- gamma-MnP4, Ge substituting for P, 4a site, fractional coordinates 0.03, 0.42, 0.76, growth limit where the defect forms most readily: r2SCAN with HSE06 band edges (remark: further charges may be stable) formation energy in the 0 charge state with the Fermi level at the valence band maximum 1.48 eV, formation energy in the -1 charge state with the Fermi level at the valence band maximum 1.54 eV
- β-HgS (F-43m), Li on Hg's site, in the growth that favours it most: r2SCAN+rVV10 with HSE06 band edges formation energy in the +1 charge state with the Fermi level at the valence band maximum 0.71 eV, formation energy in the 0 charge state with the Fermi level at the valence band maximum 0.70 eV, formation energy in the -1 charge state with the Fermi level at the valence band maximum 0.74 eV
- InS (Pnnm), interstitial H, in the growth that favours it most: r2SCAN with HSE06 band edges formation energy in the +1 charge state with the Fermi level at the valence band maximum 0.12 eV, formation energy in the -1 charge state with the Fermi level at the valence band maximum 3.53 eV
- CsTbZnSe3 (Cmcm), Mg substituting for Tb, growth conditions giving the lowest defect formation energy: r2SCAN+rVV10 with HSE06 band edges (remark: further charges may be stable) formation energy in the +1 charge state with the Fermi level at the valence band maximum 0.58 eV, formation energy in the 0 charge state with the Fermi level at the valence band maximum 0.57 eV, formation energy in the -1 charge state with the Fermi level at the valence band maximum 1.27 eV
- C3H3InO6 (P6_3), Cl substituting for O, Wyckoff position 6c at (0.02, 0.58, 0.76), chemical potentials set by the host's decomposition phases: r2SCAN+rVV10 with HSE06 band edges (remark: further charges may be stable) formation energy in the +1 charge state with the Fermi level at the valence band maximum -0.90 eV, formation energy in the 0 charge state with the Fermi level at the valence band maximum 2.84 eV, formation energy in the -1 charge state with the Fermi level at the valence band maximum 6.63 eV
- ordered Mg0.5Cd0.5Te (Pmc2_1), Li substituting for Cd, growth conditions giving the lowest defect formation energy: r2SCAN+rVV10 with HSE06 band edges (remark: further charges may be stable) formation energy in the +1 charge state with the Fermi level at the valence band maximum 1.33 eV, formation energy in the 0 charge state with the Fermi level at the valence band maximum 1.04 eV, formation energy in the -1 charge state with the Fermi level at the valence band maximum 1.38 eV
- ordered PbZr0.25Ti0.75O3 (I4mm), Al substituting for Zr, growth conditions giving the lowest defect formation energy: r2SCAN with HSE06 band edges (remark: further charges may be stable) formation energy in the +1 charge state with the Fermi level at the valence band maximum 1.57 eV, formation energy in the 0 charge state with the Fermi level at the valence band maximum 1.38 eV, formation energy in the -1 charge state with the Fermi level at the valence band maximum 1.49 eV
- Al2AsP (P-4m2), interstitial P, in the growth that favours it most: r2SCAN with HSE06 band edges formation energy in the +1 charge state with the Fermi level at the valence band maximum 2.45 eV, formation energy in the 0 charge state with the Fermi level at the valence band maximum 3.43 eV, formation energy in the -1 charge state with the Fermi level at the valence band maximum 4.61 eV
- SrZn2(AsO4)2 (P21/c), As on Zn's site, site 4e at 0.43 0.07 0.72, in the growth that favours it most: r2SCAN with HSE06 band edges (remark: further charges may be stable) formation energy in the +1 charge state with the Fermi level at the valence band maximum -1.39 eV
- MoSeS (P-3m1), Nb substituting for Mo, growth conditions giving the lowest defect formation energy: r2SCAN+rVV10 with HSE06 band edges formation energy in the 0 charge state with the Fermi level at the valence band maximum 0.25 eV, formation energy in the -1 charge state with the Fermi level at the valence band maximum 0.34 eV
- ordered Mg0.25Cd0.75S (P-43m), vanadium substituting for Mg, growth conditions giving the lowest defect formation energy: r2SCAN+rVV10 with HSE06 band edges formation energy in the +3 charge state with the Fermi level at the valence band maximum -1.13 eV, formation energy in the +2 charge state with the Fermi level at the valence band maximum -1.18 eV, formation energy in the +1 charge state with the Fermi level at the valence band maximum -0.87 eV, formation energy in the 0 charge state with the Fermi level at the valence band maximum 1.27 eV, formation energy in the -1 charge state with the Fermi level at the valence band maximum 4.84 eV
- Ba(BF4)2 (C2/m), interstitial F, in the growth that favours it most: r2SCAN with HSE06 band edges formation energy in the 0 charge state with the Fermi level at the valence band maximum 2.22 eV, formation energy in the -1 charge state with the Fermi level at the valence band maximum 5.41 eV